{"formula": "orthorhombic BaSrSn3", "sg": "Cmcm", "xc": "r2SCAN meta-GGA", "N(EF) with SOC [per eV per atom]": 0.35}